Calculated properties

We ran PBEsol+DMFT on CrAu5 [Cmmm] (-3.6% uniaxial strain along [010]) and found that its largest persistent d-electron local moment in the paramagnet is 4.438 μB and its maximum short-time (τ = 0) d-shell moment is 4.505 μB.
When a substitutional Te impurity at the As site (TeAs) in AsBaMn₂P [I4mm] (1 out of 5) is calculated with PBEsol+DMFT, the largest persistent d-electron local moment in the paramagnet is 3.757 μB and the maximum short-time (τ = 0) d-shell moment is 3.877 μB.
When the (100) Al₆Co₂Ni₃Pt surface [P2/m] (12.2-Å-thick slab) is calculated with PBEsol+DMFT, the largest persistent d-electron local moment in the paramagnet is 0.438 μB, the maximum short-time (τ = 0) d-shell moment is 1.447 μB and the quasiparticle mass enhancement is 1.479.
We ran PBEsol+DMFT on GeNb₂Se₂ [R-3m] (-3.6% [1-100] uniaxial strain) and found that its largest persistent d-electron local moment in the paramagnet is 0.110 μB, its maximum short-time (τ = 0) d-shell moment is 1.730 μB and its quasiparticle mass enhancement is 1.116.
When B₂O₆SnV [R-3] (-0.8% [0001] uniaxial strain) is calculated with PBEsol+DMFT, the largest persistent d-electron local moment in the paramagnet is 0.995 μB and the maximum short-time (τ = 0) d-shell moment is 1.527 μB.
We ran PBEsol+DMFT on LiNbOsSi [F-43m] and found that its largest persistent d-electron local moment in the paramagnet is 0.000 μB and its maximum short-time (τ = 0) d-shell moment is 1.675 μB.
We ran PBEsol+DMFT on KLaO₆Ru₂ [C2/m] and found that its largest persistent d-electron local moment in the paramagnet is 1.565 μB and its maximum short-time (τ = 0) d-shell moment is 1.983 μB.
We ran PBEsol+DMFT on Co₁₀Cu₂MoW₃ [P4/mmm] (external pressure of 7.5 GPa) and found that its largest persistent d-electron local moment in the paramagnet is 0.483 μB, its maximum short-time (τ = 0) d-shell moment is 1.759 μB and its quasiparticle mass enhancement is 1.524.